DFT results

With PET-OMAD-S (machine-learned potential), we obtain for In2Ga5P6Sb [R3m, rhombohedral] (on the lattice of In2Ga5As6Sb) a lowest ω_opt(Γ) (< 0 if imaginary) of 31.35 cm-1.
With r²SCAN, we obtain for Fr2KZrOF5 [I4mm, tetragonal] a number of 3p electrons per potassium atom in filled states of 6.0, a K 3p-band center vs. VBM (occupied states) of -11.12 eV, a number of 4d electrons per zirconium atom in filled states of 1.7, a Zr 4d-band center vs. VBM (occupied states) of -2.81 eV, a number of 2p electrons per oxygen atom in filled states of 5.0 and an O 2p-band center vs. VBM (occupied states) of -0.21 eV.
Calculations on Pb6S5Se [P-3m1] with MACE-MPA-0 (machine-learned potential) yield a lowest ω_opt(Γ) (< 0 if imaginary) of 15.67 cm-1.
With r2SCAN+U and HSE06, we obtain for Mn5CrO8 [C2/m] a static εr of 10.7.
Calculations on CsMgNpF6 [Imma] with r²SCAN yield a distance to the convex hull of 68 meV per atom, a cohesive energy Ec of 5.09 eV atom⁻¹, a calculated density of 5.52 g/cc and a formation energy with SOC of -3.722 eV atom⁻¹.
Calculations on barium nickel silicide (BaNi2Si2) [P4/nmm, tetragonal] with r²SCAN yield a number of 5p electrons per barium atom in filled states of 6.0, a normalized first moment of the occupied Ba 5p projected density of states about EF of -13.42 eV, a number of 3d electrons per nickel atom in filled states of 8.9, a normalized first moment of the occupied Ni 3d projected density of states about EF of -2.22 eV, a number of 3p electrons per silicon atom in filled states of 3.2 and a normalized first moment of the occupied Si 3p projected density of states about EF of -3.20 eV.
Calculations on Lu2CN2O2 [P-3m1] with PBEsol yield a static εr of 11.6.
Calculations on La3RhSn3 intermetallic [C2/m, monoclinic] with r²SCAN yield an electric field gradient Vzz at Rh of 6.71 ×10²¹ V/m² and a Rh quadrupolar asymmetry parameter ηQ of 0.05.
With r²SCAN, we obtain for Nb5TiC3N3 [P3m1, trigonal] a volume of 11.1 Å^3/atom.
With r²SCAN, we obtain for barium silver antimonide (BaAg2Sb2) [I4/mmm, tetragonal] a volume of 27.8 Å^3/atom.
Calculations on Cu2InBTeSe3 [P1, triclinic] with PET-MAD-S 1.6 (machine-learned potential) yield a B0 of 65 GPa.
With r²SCAN, we obtain for CaPt2GaGe [P4/nmm] a 3d-projected local density of states at the Fermi level per eV per calcium atom of 0.38, a 5d-projected local density of states at the Fermi level per eV per platinum atom of 0.26, a 4s-projected local density of states at the Fermi level per eV per gallium atom of 0.072, a 4p-projected local density of states at the Fermi level per eV per gallium atom of 0.40, a 4s-projected local density of states at the Fermi level per eV per germanium atom of 0.061 and a 4p-projected local density of states at the Fermi level per eV per germanium atom of 0.41.
With r2SCAN with spin–orbit coupling, we obtain for electron carriers in scheelite-type NaReO4 a 900 K Seebeck coefficient when doped to 1e+18 carriers per cubic centimeter of -773 uV/K, a 900 K Seebeck coefficient when doped to 1e+19 carriers per cubic centimeter of -575 uV/K, a 900 K Seebeck coefficient when doped to 1e+20 carriers per cubic centimeter of -377 uV/K and a 900 K Seebeck coefficient when doped to 1e+21 carriers per cubic centimeter of -184 uV/K.
With r2SCAN+rVV10, we obtain for Ba4SiAs4 [P42/nmc] a minimum silicon–arsenic bond distance d_min of 2.42 angstrom and a minimum barium–silicon bond distance d_min of 3.31 angstrom.
Experiment gives CuAlS2 (chalcopyrite, I-42d) a band gap of 3.49 eV. Calculations on copper aluminum sulfide (CuAlS2) [P63/mmc, hexagonal] with WC yield a computed band-gap energy of 1.36 eV.
Calculations on Hf2PdCu3 intermetallic [P4mm, tetragonal] with PBEsol yield a volume of 15.1 Å^3/atom.